Calculated properties

When SrAcFeO4 (I4mm, #107) (parallel (FM) spin order) is calculated with N12, the magnetic moment is 0.43 μB/atom.

When CaNi2Sn (P63/mmc, #194) is calculated with r2SCAN, the magnetic moment is 0.00 μB/atom.

We ran HSE06 on Y2MnZrS6 (R3, #146) (+0.8% biaxial strain parallel to (10-10)) and found that its magnetic moment is 0.50 μB/atom.

We ran r2SCAN on BaAg3GaSe4 (I222, #23) and found that its magnetic moment is 0.00 μB/atom.

We ran r2SCAN on NbMo4 (C2/m, #12) and found that its magnetic moment is 0.00 μB/atom.

When V3SiC (Cmcm, #63) is calculated with r2SCAN, the magnetic moment is 0.00 μB/atom.

When BaSrTiRuO6 (F-43m, #216) (+1.5% strain applied along the [111] axis) is calculated with r2SCAN, the magnetic moment is 0.20 μB/atom.

We ran rev-vdW-DF2 on AuSCl (P-1) and found that its magnetic moment is 0.00 μB/atom.